Calculated properties

BaLaS2F [P4/nmm], +0.5% biaxial strain in the (100) plane by revPBE0 → lowest optical phonon at the zone centre (negative if imaginary) 18.01 cm⁻¹
SnLi2Br6 [#148], P = 4 GPa by r2SCAN+D3(BJ) → lowest optical phonon at the zone centre (negative if imaginary) 86.82 cm⁻¹
SnGe4C [#44], P = 3 GPa by DFT (PBEsol) → lowest optical phonon at the zone centre (negative if imaginary) 45.82 cm⁻¹
MnAl [P4/mmm] by rVV10 → lowest optical phonon at the zone centre (negative if imaginary) 331.5 cm⁻¹
InCuNO [#26] by r2SCAN meta-GGA → lowest optical phonon at the zone centre (negative if imaginary) 62.86 cm⁻¹
LiPd2 [Fd-3m] by SevenNet-0 (machine-learned potential) → lowest optical phonon at the zone centre (negative if imaginary) -34.11 cm⁻¹
Cu2SiSe3 [#44] by r2SCAN meta-GGA → lowest optical phonon at the zone centre (negative if imaginary) 53.29 cm⁻¹
CdS [#160] by DFT (PBEsol) → lowest optical phonon at the zone centre (negative if imaginary) 33.96 cm⁻¹
Ca4OS3 [#31], shear strain of +3.6% between the [100] and [010] directions by DFT (PBEsol) → lowest optical phonon at the zone centre (negative if imaginary) 41.64 cm⁻¹
CdCu2SiSeTe3 [#8] by r2SCAN meta-GGA → lowest optical phonon at the zone centre (negative if imaginary) 45.14 cm⁻¹
SnGeO4 [#18] by r2SCAN meta-GGA → lowest optical phonon at the zone centre (negative if imaginary) 160.4 cm⁻¹, mean lattice thermal conductivity at 300 K 15.79 W/(m K), mean lattice thermal conductivity at 300 K with a single isotope of each element 16.15 W/(m K)
InNi2 [#62] by PET-OMat-S (machine-learned potential) → lowest optical phonon at the zone centre (negative if imaginary) 65.82 cm⁻¹
ZnCuLa2 [#160] by HSE06+D3(BJ) (remark: doubtful: it relaxed to a cell whose proportions differ from the given one's by over 8%) → lowest optical phonon at the zone centre (negative if imaginary) 89.54 cm⁻¹
CuAu-type MgIn by HISS → lowest optical phonon at the zone centre (negative if imaginary) 143.8 cm⁻¹
Ti2Au3 [P4/nmm] by DFT (PBEsol) → lowest optical phonon at the zone centre (negative if imaginary) 50.99 cm⁻¹
CuAcOTe [#129] by SevenNet-0 (machine-learned potential) → lowest optical phonon at the zone centre (negative if imaginary) 23.52 cm⁻¹
L12 Cu3Ag [#221] by DFT (PBEsol) → lowest optical phonon at the zone centre (negative if imaginary) 132.1 cm⁻¹
MgO4 [#10] by DFT-LDA (remark: doubtful: it relaxed to a cell whose proportions differ from the given one's by over 8%) → lowest optical phonon at the zone centre (negative if imaginary) 92.26 cm⁻¹
InScMg2 [#123] by rVV10 → lowest optical phonon at the zone centre (negative if imaginary) 133.2 cm⁻¹
Pb4Cu2VZr [#99] by r2SCAN meta-GGA → lowest optical phonon at the zone centre (negative if imaginary) 11.14 cm⁻¹
PoO2 [#225] by r2SCAN meta-GGA → lowest optical phonon at the zone centre (negative if imaginary) 77.33 cm⁻¹
BaSrAuBi [F-43m] by PET-MAD-S 1.6 (machine-learned potential) → lowest optical phonon at the zone centre (negative if imaginary) 40.13 cm⁻¹
Pb2BO3Br [#150] by DFT (PBEsol) → lowest optical phonon at the zone centre (negative if imaginary) 62.12 cm⁻¹, mean electronic relative permittivity 4.475, mean lattice thermal conductivity at 300 K 0.826 W/(m K), lattice thermal conductivity across the c axis at 300 K 0.969 W/(m K), lattice thermal conductivity along the c axis at 300 K 0.541 W/(m K), mean lattice thermal conductivity at 300 K with a single isotope of each element 0.838 W/(m K)
Al2LaZn3 [P6/mmm] by PET-OMat-S (machine-learned potential) → lowest optical phonon at the zone centre (negative if imaginary) 63.08 cm⁻¹
Ag2PdLa [#160] by r2SCAN meta-GGA → lowest optical phonon at the zone centre (negative if imaginary) 52.39 cm⁻¹
InSrNaF6 [#149], P = 7.5 GPa by DFT (PBEsol) → lowest optical phonon at the zone centre (negative if imaginary) -66.21 cm⁻¹, mean electronic relative permittivity 2.215, long-wavelength refractive index (mean over directions) 1.488, birefringence (extraordinary less ordinary index) -0.020
ZnRu2Ce2 [#71], keeping the La2Ru2Zn lattice by MACE-MPA-0 (machine-learned potential) → lowest optical phonon at the zone centre (negative if imaginary) -57.36 cm⁻¹
Sb2O3 [#14], biaxially strained by -3.6% in the (010) plane, cell otherwise fixed by r2SCAN+D3(BJ) (remark: doubtful: it relaxed to a cell whose proportions differ from the given one's by over 8%) → lowest optical phonon at the zone centre (negative if imaginary) 10.34 cm⁻¹
β-ZrSi [#63], uniaxial [010] strain of +2.4%, laterally clamped by r2SCAN meta-GGA → lowest optical phonon at the zone centre (negative if imaginary) 156.7 cm⁻¹
Zn5S3Te2 [#5], -3% uniaxial deformation along [010] by Stillinger-Weber (force field) → lowest optical phonon at the zone centre (negative if imaginary) 104.6 cm⁻¹
Ba2PbSnSe3S [Pm], on the lattice of Ba2CaSnSe3S by DFT (PBEsol) → lowest optical phonon at the zone centre (negative if imaginary) 21.42 cm⁻¹
CdO [Fm-3m], -0.8% uniaxial strain along [001] by HSE06 hybrid DFT → lowest optical phonon at the zone centre (negative if imaginary) 239.6 cm⁻¹